DFT results

According to r²SCAN, Ca2In3Pt2 (space group C2/m, monoclinic) has a states at Fermi level with spin-orbit coupling of 0.34 per eV per atom.
At the r²SCAN level, Ta4Cr (space group I4/m) shows a states at Fermi level with spin-orbit coupling of 1.06 per eV per atom and a cohesive energy with spin-orbit coupling of 6.65 eV/atom.
According to r²SCAN, Ti2NiPt2CuZn2 (space group P-4m2) has a states at Fermi level with spin-orbit coupling of 0.53 per eV per atom and a cohesive energy with spin-orbit coupling of 4.46 eV/atom.
According to r²SCAN, YbSn3 (space group Pm-3m) has a states at Fermi level with spin-orbit coupling of 0.38 per eV per atom.
At the r²SCAN level, Au2ZrSn (space group P4/mmm) shows a states at Fermi level with spin-orbit coupling of 0.55 per eV per atom.
At the r²SCAN level, AgAs2LiRa (space group I-4m2, tetragonal) shows a states at Fermi level with spin-orbit coupling of 0.08 per eV per atom.
According to r²SCAN, CTaV (space group P3m1, trigonal) has a states at Fermi level with spin-orbit coupling of 0.28 per eV per atom and a cohesive energy with spin-orbit coupling of 7.17 eV/atom.
According to r²SCAN, La3Ir3Si7 (space group Amm2) has a states at Fermi level with spin-orbit coupling of 0.39 per eV per atom and a cohesive energy with spin-orbit coupling of 5.83 eV/atom.
According to r²SCAN, Ni3Ru2Pt4 (space group C2/m) has a states at Fermi level with spin-orbit coupling of 1.12 per eV per atom and a cohesive energy with spin-orbit coupling of 5.16 eV/atom.
At the r2SCAN+rVV10 level, Cl12Sn3Tl5 (space group P-62m, hexagonal) shows a states at Fermi level with spin-orbit coupling of 0.38 per eV per atom.
At the r²SCAN level, Ge4La2Pd3Pt (space group P-4m2, tetragonal) shows a states at Fermi level with spin-orbit coupling of 0.55 per eV per atom.
At the r²SCAN level, MoNb4Sb4 (space group I4/m, tetragonal) shows a states at Fermi level with spin-orbit coupling of 0.42 per eV per atom.
According to r²SCAN, Au4NiZn5 (space group P4/mmm, tetragonal) has a states at Fermi level with spin-orbit coupling of 0.30 per eV per atom.
According to r²SCAN, BCa2N3Yb (space group P4/mmm, tetragonal) has a states at Fermi level with spin-orbit coupling of 0.79 per eV per atom.
According to r²SCAN, Au6Ca4Pd7 (space group Im-3m, cubic) has a states at Fermi level with spin-orbit coupling of 0.27 per eV per atom.
According to r2SCAN+rVV10, Cs4NaNp3Se8 (space group R-3m) has a states at Fermi level with spin-orbit coupling of 0.35 per eV per atom.